* MoCr2SiO6 (P1), temp. 600 K: r2SCAN+U median mean free path of heat-carrying phonons 20 nm, median v_g (heat carriers) 4.2 km/s, median relaxation time of heat-carrying phonons 3.9 ps
* YScB2O6 (R-3), temp. 600 K: DFT (r2SCAN) median mean free path of heat-carrying phonons 14 nm, median v_g (heat carriers) 3.8 km/s, median relaxation time of heat-carrying phonons 3.3 ps
* SnHfNi2O6 (R3), temp. 600 K: r2SCAN+U median mean free path of heat-carrying phonons 55 nm, median v_g (heat carriers) 3.2 km/s, median relaxation time of heat-carrying phonons 12 ps
* MgAlO(PO4) (P21/c), at 300 K: DFT (r2SCAN) median mean free path of heat-carrying phonons 67 nm, median v_g (heat carriers) 3.8 km/s, median relaxation time of heat-carrying phonons 14 ps
* Ta3Si (P42/n), temp. 300 K: DFT (r2SCAN) median mean free path of heat-carrying phonons 57 nm, median v_g (heat carriers) 2.1 km/s, median relaxation time of heat-carrying phonons 42 ps
* Al4InSb5 (Imm2), temp. 300 K: r2SCAN+rVV10 median mean free path of heat-carrying phonons 520 nm, median v_g (heat carriers) 2.3 km/s, median relaxation time of heat-carrying phonons 230 ps
* BiGaNi2Ti2 (I-42d), temp. 600 K: DFT (r2SCAN) median mean free path of heat-carrying phonons 42 nm, median v_g (heat carriers) 2.8 km/s, median relaxation time of heat-carrying phonons 12 ps
* Zn4MgSe5 (P3m1), temp. 300 K: DFT (r2SCAN) median mean free path of heat-carrying phonons 84 nm, median v_g (heat carriers) 2.1 km/s, median relaxation time of heat-carrying phonons 42 ps